DFT results

Compound & Space group & Theory & Elastic constant (C11) [GPa] & Elastic constant (C12) [GPa] & Elastic constant (C13) [GPa] & Elastic constant (C22) [GPa] & Elastic constant (C23) [GPa] & Elastic constant (C33) [GPa] \\
\hline
Ca₆ZnGa₅ & Cmmm, #65 & r²SCAN & 91.5 & 3.1 & 29.9 & 91.4 & 29.8 & 65.0 \\